Within r2SCAN, InHfN<sub>2</sub> in R-3m, rhombohedral is found to have a unit cell volume (hexagonal axes, Z = 3) of 160.1 Å³ and a volume per atom of 13.34 Å³.